Within HSE, Y<sub>4</sub>S<sub>2</sub>TeSeH<sub>4</sub> in No. 12 is found to have a calculated band gap of 2.7 eV.